When the (1 1 1) facet of Sc₆Al₂O [Fm-3m] (10.1 Å film) is calculated with PBEsol, the workfunction is 3.9 eV.
When Li₂CaGeCl₆ [C2/c] is calculated with r2SCAN+rVV10 shifted to the HSE06 gap, the refractive index at 589 nm for light polarized at 8° to a is 1.82, the refractive index nb at 589 nm is 1.83 and the 589 nm index of refraction with vibration direction nearly normal to (001) is 1.87.
We ran r2SCAN+U on Ni₃(SeO₃)₃·H₂O [P-1] and found that its energy offset ΔE to the next same-spin valence band is 0.07 eV.
We ran PET-OMAD-S (machine-learned potential) on a neutral tellurium monovacancy (V_Te) (site 4 of 6) in BiSb₂GaTe₆ [Cm] (30-atom cell, from the pure elements) (remark: doubtful: it includes the strain energy of another functional's geometry) and found that its formation enthalpy is 0.9 eV.
When Al (111) on NbB (111) is calculated with r2SCAN+rVV10, the work of separation per unit area is 3.28 J/m², the smallest cross-interface atomic separation is 2.20 Å and the CPD is -0.09 eV.
We ran OFR2 on Pt₃SiGe₄ [Pm] and found that its calculated band-gap energy is 0.0 eV.
We ran r2SCAN on BaLaZn₂Si₂ [P-3m1] and found that its G is 45.4 GPa, its Young's modulus is 110 GPa, its Poisson ratio is 0.21, its mass density is 5.20 g cm⁻³, its bulk modulus B is 61.9 GPa and its elastic anisotropy (universal index) is 0.16.
We ran r2SCAN+rVV10 on Cs₂Se₂S [Cmc2₁] and found that its distance to the convex hull is 32 meV/atom, its E_coh per atom is 2.99 eV/atom and its mass density is 4.14 g cm⁻³.
We ran r2SCAN on CaLaNi₁₀ [Pmmm] and found that its Fermi-level DOS projected onto Ca 3d orbitals (per eV per Ca atom) is 0.14, its Fermi-level DOS projected onto La 5d orbitals (per eV per La atom) is 0.22, its Fermi-level DOS projected onto La 4f orbitals (per eV per La atom) is 0.045 and its Fermi-level DOS projected onto Ni 3d orbitals (per eV per Ni atom) is 0.71.
We ran HSE06 on TaNi [P4/nmm] (+1.5% biaxial strain in the (001) plane, other dimensions held) and found that its lowest optical phonon frequency at Γ (imaginary shown as negative) is 139.9 cm⁻¹.
We ran r2SCAN on Mg₄AgAu [C2/m] and found that its calculated band-gap energy is 0.0 eV.
We ran r2SCAN on Si_Ga at the InAs/GaSb(001) interface (1.33×10¹⁴ per cm²) and found that its relative energy (Ga site in bulk-like GaSb vs. main interface site) is 0.04 eV, its E(Ga site, 8th atomic layer of GaSb) − E(main interface site) is 0.04 eV, its ΔE vs. main interface site (Ga site, GaSb atomic layer 4) is 0.03 eV and its dopant energy on the Ga lattice site in the second GaSb atomic layer from the interface, relative to the primary interface site is 0.00 eV.
We ran r2SCAN on Ag₂In₂GeS₆ [Cc] and found that its mean onsite force constant of the silver atoms is 34 N/m, its mean onsite force constant of the indium atoms is 148 N/m, its mean onsite force constant of the germanium atoms is 286 N/m and its mean onsite force constant of the sulfur atoms is 134 N/m.
We ran r2SCAN on Co₂₁Sn₂B₆ [Fm-3m] and found that its ΔEf is -0.1 eV/atom.
When YGaSi [P63/mmc] is calculated with r2SCAN, the interband imaginary permittivity ε″ at 0.5 eV is 74, the interband imaginary permittivity ε″ at 0.75 eV is 48, the interband imaginary permittivity ε″ at 1 eV is 36, the interband imaginary permittivity ε″ at 1.25 eV is 31, the interband imaginary permittivity ε″ at 1.5 eV is 29 and the interband imaginary permittivity ε″ at 2 eV is 28.
When Fe₅Si₂B [I4/mcm] is calculated with PBEsol+DMFT at 600 K with a fixed double counting, the magnetic-ion character at the poorer band edge in DMFT, set to 0 if gapless or if a wide band determines the gap is 0.00 %.